Simulation summary

Crystal & Space group & Method & Result \\
\hline
hexagonal LaIr$_{3}$Pt$_{2}$ & P6/mmm, #191 & DFT (r2SCAN) & unit cell volume (Z = 1) 108.7 Å³; volume per atom 18.12 Å³ \\
trigonal CsTlCd$_{2}$Sb$_{2}$ & P-3m1, #164 & MACE-MPA-0 (machine-learned potential) & unit cell volume 213.4 Å³; number of atoms in the cell 6 \\
SrLu2S4 & Pnma & DFT (r2SCAN) & unit cell volume 665.3 Å³; number of formula units Z 4 \\
rhombohedral Mg$_{2}$Cd$_{4}$HgSe$_{7}$ & R3m, #160 & PET-MAD-S 1.6 (machine-learned potential) & unit cell volume (hexagonal axes, 42 atoms) 1186 Å³; volume per atom 28.24 Å³ \\
rhombohedral sodium niobate & R-3c, #167 & r2SCANh & unit cell volume (hexagonal axes, Z = 12) 774.6 Å³; volume per atom 12.91 Å³ \\
tetragonal ZrTaAl$_{2}$ & P4/mmm, #123 & DFT (r2SCAN) & unit cell volume 71.05 Å³; number of formula units Z 1 \\
cubic HfGeSi$_{4}$N$_{8}$ & F-43m, #216 & GFN1-xTB (tight binding) & unit cell volume 553.6 Å³; number of formula units Z 4; volume per atom 9.886 Å³ \\
GeC7 & P-43m & PET-OMAD-S (machine-learned potential) & unit cell volume 56.55 Å³; number of atoms in the cell 8 \\
trigonal tantalum hemicarbide & P-31m, #162 & DFT-PBE & unit cell volume (9 atoms) 125.5 Å³ \\
tetragonal Rb$_{2}$AgCaBr$_{6}$ & P4/mmm, #123 & r2SCAN+rVV10 & unit cell volume 330.7 Å³; number of atoms in the cell 10 \\
Sc2NiPtSe7 & Imma & DFT-PBEsol & unit cell volume (Z = 4) 912.5 Å³; volume per atom 20.74 Å³ \\
Na3AuTe2 & R-3c, No. 167 & r2SCAN+D4 & unit cell volume (hexagonal axes, 36 atoms) 1106 Å³; volume per atom 30.72 Å³ \\